First-principles data

A substitutional Se impurity at the Te site (site 2 of 3) in a sheet of Mo2STe3 (1/18 substitution) was studied in HSE06 (remark: doubtful), where its E_vac − E_VBM equals 5.62 eV.